Simulation summary

According to DFT (PBEsol), cubic Mg$_3$Ca (No. 225) (fixed Mg$_3$La cell) has a mean nearest-neighbour (NN) spacing of 3.215 Å and a mean bond length between the Ca site and its 8 nearest neighbours of 3.215 Å.
According to DFT (PBEsol), MnFeRhGe (F-43m) (-2.4% biaxial strain in the (111) plane, other dimensions held) has a mean nearest-neighbour (NN) spacing of 2.463 Å, a min. Fe–1NN distance of 2.461 Å and a maximum distance from Fe to its first-shell neighbors of 2.537 Å.
At the r2SCAN meta-GGA level, rhombohedral YNiAuZn (No. 160) (fixed YNiCuZn cell) shows a mean nearest-neighbour (NN) spacing of 2.564 Å and a mean bond length between the Au site and its 10 nearest neighbours of 2.745 Å.
At the r2SCAN meta-GGA level, monoclinic In$_4$N$_3$P (No. 8) (biaxially strained by +2.4% in the (001) plane, cell otherwise fixed) shows a mean nearest-neighbour (NN) spacing of 2.251 Å, a min. P–1NN distance of 2.470 Å and a maximum distance from P to its first-shell neighbors of 2.516 Å.
At the HSE06 hybrid DFT level, Cu2PbGeS2Se2 (C2) (on the lattice of Cu2CdGeS2Se2) shows a mean nearest-neighbour (NN) spacing of 2.326 Å and a mean bond length between the Pb site and its 4 nearest neighbours of 2.805 Å.
At the r2SCAN meta-GGA level, tetragonal Nb$_2$TiAu$_2$ (No. 139) (fixed Nb$_2$VAu$_2$ cell) shows a mean nearest-neighbour (NN) spacing of 2.788 Å and a mean bond length between the Ti site and its 14 nearest neighbours of 2.971 Å.
According to r²SCAN+rVV10, a sheet of Pb2GeBr6 (P-31m) (1 layer) has a mean nearest-neighbour (NN) spacing of 2.876 Å, a vertical distance between the top and bottom atoms of 3.327 Å and a unit cell dimension a of 7.362 Å.
At the r2SCAN meta-GGA level, rhombohedral CdSn$_3$Se$_2$Te$_2$ (No. 160) (fixed CdPb$_3$Se$_2$Te$_2$ cell) shows a mean nearest-neighbour (NN) spacing of 2.955 Å and a mean bond length between the Sn site and its 6 nearest neighbours of 3.159 Å.